DFT results

Formula	Symmetry	Theory	Result
Al5GaN5P	R3	LDA	volume of the unit cell (hexagonal axes) 421.1 Å³; number of formula units Z 3
Ga2GeMgN4	I-42m	WC	volume of the unit cell 189.3 Å³; number of formula units Z 2
HfV2SSe5	P3m1	rVV10	volume of the unit cell (Z = 1) 199.1 Å³
GeIKO6	P312	PBEsol0	volume of the unit cell (Z = 1) 129.2 Å³
Br5ClCs2Ir	I4mm	HSE12s	volume of the unit cell 637.3 Å³; number of formula units Z 2
Ge3InN3	P6_3/m	r²SCAN	volume of the unit cell 245.0 Å³; number of atoms in the cell 14; volume per atom 17.50 Å³
TaSiAs	P4/nmm	LDA	volume of the unit cell (Z = 2) 93.25 Å³; volume per atom 15.54 Å³
ThSiSe	I4/mmm	HISS	volume of the unit cell 280.2 Å³; number of formula units Z 4